Compound; Symmetry; Method; Result
Sc2Nb2SnGe; Imma; HISS+SOC; "unit cell volume 483.7 Å³; number of formula units Z 4"
NbMo2WSe8; Pmm2, orthorhombic; GFN1-xTB (tight binding); "unit cell volume 226.9 Å³; number of atoms in the cell 12"
Sr2Ag3In4Al; P-4m2, tetragonal; DFT (r2SCAN); unit cell volume (Z = 1) 252.1 Å³
SrBi2O4; C2/m, monoclinic; DFT (r2SCAN); "unit cell volume (Z = 2) 264.4 Å³; volume per atom 18.88 Å³"